monoclinic Cs2Al2SeS3 [Pm, no. 6]
functional: DFT (PBEsol)
cell volume V (8 atoms): 273.2 Å³

tetragonal Ag5CuF8 [I-4, no. 82]
functional: DFT (r2SCAN)
unit cell volume: 366.0 Å³
number of atoms in the cell: 28

monoclinic Ag2ZnSiSTe3 [Cm, no. 8]
functional: TM
unit cell volume: 422.7 Å³
number of formula units Z: 2

hexagonal titanium monoselenide (TiSe) [P-6m2, no. 187]
functional: DFT (PBE)
cell volume V (Z = 1): 34.50 Å³

trigonal Si2GeSn [P3m1, no. 156]
functional: PET-OMat-S (machine-learned potential)
volume of the conventional unit cell: 195.5 Å³
number of formula units Z: 2

cubic FeCoAlSi [F-43m, no. 216]
functional: DFT (r2SCAN)
unit cell volume: 171.0 Å³
number of atoms in the cell: 16
volume per atom: 10.69 Å³

trigonal Ba2MgBr6 [P-3m1, no. 164]
functional: PET-OMAD-S (machine-learned potential)
cell volume: 296.1 Å³
number of atoms in the cell: 9

tetragonal LaY2In [P4/mmm, no. 123]
functional: MACE-MPA-0 (machine-learned potential)
volume of the conventional unit cell (Z = 1): 123.0 Å³

orthorhombic Ti3Fe6InGa2 [Immm, no. 71]
functional: DFT (PBEsol)
unit cell volume: 298.0 Å³
number of formula units Z: 2

OsBe4Ge [F-43m]
functional: DFT (r2SCAN)
volume of the conventional unit cell (24 atoms): 229.7 Å³

ZrTiFeNiSb2 [R3m]
functional: r2SCAN+rVV10
conventional cell volume (hexagonal axes, 18 atoms): 319.1 Å³

CsRbCuF4 [Cmcm]
functional: r2SCAN+U
unit-cell volume (Z = 4): 503.2 Å³
volume per atom: 17.97 Å³

CoCd3O4 [Pm]
functional: MACE-MPA-0 (machine-learned potential)
volume of the conventional unit cell: 125.4 Å³
number of atoms in the cell: 8

orthorhombic SrCu3Si [Imma, no. 74]
functional: DFT (r2SCAN)
volume of the conventional unit cell (20 atoms): 360.2 Å³

Ti4Ta3Os7 [P4/mmm]
functional: DFT (PBE)
unit cell volume: 215.5 Å³
number of atoms in the cell: 14

monoclinic Mn2CrSbS6 [C2/m, no. 12]
functional: r2SCAN+U+rVV10
volume of the conventional unit cell: 405.4 Å³
number of formula units Z: 2

tetragonal PtAg2Zn3 [P4/mmm, no. 123]
functional: PET-MAD-S 1.6 (machine-learned potential)
unit-cell volume: 90.91 Å³
number of formula units Z: 1

hexagonal EuTiCr3As5 [P63/mmc, no. 194]
functional: DFT (r2SCAN)
unit-cell volume (Z = 4): 746.0 Å³

monoclinic PdCu3Zn2 [C2/m, no. 12]
functional: DFT (r2SCAN)
conventional cell volume: 304.6 Å³
number of atoms in the cell: 24

AuIn [Pm-3m]
functional: MACE-MPA-0 (machine-learned potential)
volume of the unit cell: 42.38 Å³
number of atoms in the cell: 2

rhombohedral VMnCo4Ga2 [R-3m, no. 166]
functional: DFT (PBEsol)
conventional cell volume (hexagonal axes): 547.2 Å³
number of formula units Z: 6

orthorhombic Ba8Mn8O23 [Amm2, no. 38]
functional: r2SCAN+U
conventional cell volume (78 atoms): 1070 Å³

tetragonal SnGeSi14 [P-42m, no. 111]
functional: DFT (r2SCAN)
cell volume V: 337.1 Å³
number of formula units Z: 1

cubic Ag2SnCl6 [Fm-3m, no. 225]
functional: SevenNet-0 (machine-learned potential)
cell volume V: 951.3 Å³
number of formula units Z: 4
volume per atom: 26.43 Å³

trigonal Pd2In3 [P-3m1, no. 164]
functional: BEEF-vdW
cell volume: 106.7 Å³
number of atoms in the cell: 5

rhombohedral Pb7Se4Te3 [R3m, no. 160]
functional: DFT (r2SCAN)
conventional cell volume (hexagonal axes): 1331 Å³
number of atoms in the cell: 42

orthorhombic Co2NiB [Pnma, no. 62]
functional: DFT (PBE)
unit cell volume (Z = 4): 149.8 Å³
volume per atom: 9.360 Å³

MgSc2S4 [Fd-3m]
functional: DFT (r2SCAN)
volume of the conventional unit cell: 1212 Å³
number of formula units Z: 8
volume per atom: 21.65 Å³

tetragonal Sr2SnTiO6 [P4/mmm, no. 123]
functional: MACE-MPA-0 (machine-learned potential)
cell volume (10 atoms): 130.4 Å³
volume per atom: 13.04 Å³

orthorhombic Sc4MgSi2 [Cmcm, no. 63]
functional: DFT (r2SCAN)
unit-cell volume: 2979 Å³
number of atoms in the cell: 140

orthorhombic In3GaSe3 [Pnnm, no. 58]
functional: hybrid DFT (HSE06)
unit cell volume: 775.0 Å³
number of atoms in the cell: 28

tetragonal Ag2MgGeS4 [I-4, no. 82]
functional: r2SCAN+rVV10
cell volume: 352.8 Å³
number of formula units Z: 2
volume per atom: 22.05 Å³